Simulation summary

Mg$_{2}$PBr (R$\bar{3}$m, #166) was studied in r2SCAN, where its NN Mg–P separation equals 2.56 angstrom and its NN Mg–Br separation equals 3.05 angstrom.

Within r²SCAN+rVV10, Al2SbP (I-42d) is found to have a 298 K rms displacement ⟨u_c²⟩^(1/2) of aluminum atoms of 0.094 angstrom, an rms thermal displacement of Al atoms normal to the c axis at 298 K of 0.094 angstrom, a 298 K rms displacement ⟨u_c²⟩^(1/2) of antimony atoms of 0.091 angstrom, an rms thermal displacement of Sb atoms normal to the c axis at 298 K of 0.088 angstrom, a 298 K rms displacement ⟨u_c²⟩^(1/2) of phosphorus atoms of 0.085 angstrom and an rms thermal displacement of P atoms normal to the c axis at 298 K of 0.088 angstrom.